Computed values

[r2SCAN meta-GGA] Mn4Al13Si4 (F-43m): bulk modulus = 106 GPa